Ni11Pt20Cu4Au4Zn3 (Cmmm) by r²SCAN (remark: the magnetic order is undecided) => net magnetic moment 15.68 μB per formula unit
MgZn3TeS3 (R3m) by r2SCANh => net magnetic moment 0.00 μB per formula unit
EuIn (Pm-3m) by GGA-PBE => net magnetic moment 0.00 μB per formula unit
Fe3Ni (P4/mmm) by PBEsol+SOC => net magnetic moment 8.52 μB per formula unit
orthorhombic Cr1 Ni1 Pd1 Pt1 (Cmmm) by GGA-PBE (remark: another spin order may be lower) => net magnetic moment 2.35 μB per formula unit
tetragonal Co4 Ge3 Ti1 (I4/mmm) by GGA-PBEsol (remark: another spin order may be lower) => net magnetic moment 2.70 μB per formula unit
tetragonal La1 O4 Ta1 (I4$_{1}$/amd) by r²SCAN => net magnetic moment 0.00 μB per formula unit
rhombohedral Be2 N2 Zn1 (R3m) by r²SCAN => net magnetic moment 0.00 μB per formula unit
tetragonal Bi1 Co1 O6 Sr2 (I4/m) by LDA (remark: other calculations of this phase find no net moment) => net magnetic moment 1.20 μB per formula unit
Ti5N4 (C2/m) by r²SCAN => net magnetic moment 0.00 μB per formula unit
L12 PtCo$_{3}$ by r²SCAN => net magnetic moment 6.33 μB per formula unit
tetragonal As1 B1 O1 V1 (P4/nmm) by SCAN+rVV10 (remark: other calculations of this phase find no net moment) => net magnetic moment 2.66 μB per formula unit